- GaAu2Pt4Ni26Ge30B (#6): r²SCAN unit cell volume 887.7 Å³, number of formula units Z 1
- GaAl2PdSr2 (#187): r²SCAN cell volume (6 atoms) 156.9 Å³
- Cr2Mn2CuSe6 (#148): r²SCAN conventional cell volume (hexagonal axes, 33 atoms) 649.1 Å³
- RbSrSb (P4/nmm): r2SCAN+rVV10 volume of the unit cell (6 atoms) 270.1 Å³, volume per atom 45.01 Å³
- Ga4SrBa (#216): HSE volume of the unit cell (24 atoms) 579.8 Å³, volume per atom 24.16 Å³
- TaNi3 (P21/m): r²SCAN conventional cell volume 192.0 Å³, number of atoms in the cell 16
- InPtMgSc (#216): HSE cell volume 290.9 Å³, number of formula units Z 4, volume per atom 18.18 Å³
- Rb2AgYCl6 (Fm-3m): r²SCAN volume of the conventional unit cell 1199 Å³, number of formula units Z 4, volume per atom 29.97 Å³
- Tm3GaN (Pm-3m): GGA-PBE conventional cell volume 101.0 Å³, number of formula units Z 1, volume per atom 20.19 Å³
- ULaBa2S6 (#14): r2SCAN+rVV10 unit cell volume 574.4 Å³, number of formula units Z 2
- Re3Si2Te6 (#163): PET-OMat-S (machine-learned potential) conventional cell volume (Z = 2) 520.5 Å³
- AlInSc2N4 (#65): PET-OMat-S (machine-learned potential) cell volume V (16 atoms) 178.7 Å³
- Be4PdMg (#216): r²SCAN unit cell volume 247.4 Å³, number of atoms in the cell 24
- Sn2Ga3CoLa3 (#189): r²SCAN unit cell volume 220.6 Å³, number of formula units Z 1
- K2O (P-3m1): r2SCAN+rVV10 conventional cell volume (3 atoms) 71.43 Å³, volume per atom 23.81 Å³
- V2Ba2Te2O11 (#11): r²SCAN unit-cell volume (Z = 2) 555.6 Å³
- K2SbNbO6 (#225): SevenNet-0 (machine-learned potential) volume of the unit cell 529.0 Å³, number of formula units Z 4
- Ti2NbTe5Se (#8): r2SCAN+rVV10 unit-cell volume (18 atoms) 490.2 Å³
- B1 HfC: AM05 cell volume V (Z = 4) 97.92 Å³
- PbCd8 (#139): GGA-PBEsol cell volume (Z = 2) 399.0 Å³, volume per atom 22.17 Å³
- AlInSc4 (#38): PET-MAD-S 1.6 (machine-learned potential) cell volume 266.6 Å³, number of atoms in the cell 12, volume per atom 22.22 Å³
- rutile TiO2 (#136): LDA cell volume V 60.36 Å³, number of formula units Z 2, volume per atom 10.06 Å³
- SrMnZnAs2 (P-3m1): r2SCAN+rVV10 cell volume (Z = 2) 224.7 Å³
- C15 Pt2Ca (#227): PET-OMat-S (machine-learned potential) cell volume 457.7 Å³, number of formula units Z 8
- Ca2Mo3O8 (P63mc): r²SCAN unit cell volume 326.8 Å³, number of formula units Z 2, volume per atom 12.57 Å³
- CoTl3K3O8 (#166): r²SCAN unit cell volume (hexagonal axes, 45 atoms) 701.1 Å³
- Li3KP (#164): r2SCAN+rVV10 unit cell volume 244.4 Å³, number of formula units Z 2, volume per atom 24.44 Å³
- Ag3H2F (I4/mmm): HSE unit cell volume (Z = 2) 165.3 Å³
- InCe6O12 (#164): r²SCAN volume of the unit cell (Z = 1) 275.5 Å³
- In4Ga3P3As4 (R3m): r²SCAN cell volume V (hexagonal axes) 1044 Å³, number of atoms in the cell 42
- Sb3Ga2P2As3 (#8): GGA-PBEsol volume of the conventional unit cell 515.7 Å³, number of formula units Z 2, volume per atom 25.79 Å³
- Mg3P2O8 (#64): GGA-PBEsol unit cell volume 513.1 Å³, number of formula units Z 4